First-principles data

| Compound | Space group | Case | Theory | Isomer shift δ at the Gd site referred to a source embedded in SmPd₃ [mm/s] | Nuclear quadrupole coupling constant of gadolinium [mm/s] | Vzz at the Gd nucleus [×10²¹ V/m²] | Gd-site field-gradient asymmetry parameter |
|---|---|---|---|---|---|---|---|
| Ba₂GdCu₅S₆ | #12 | 155Gd Mössbauer parameters | r2SCAN meta-GGA | 0.56 | -1.23 | -2.80 | 0.46 |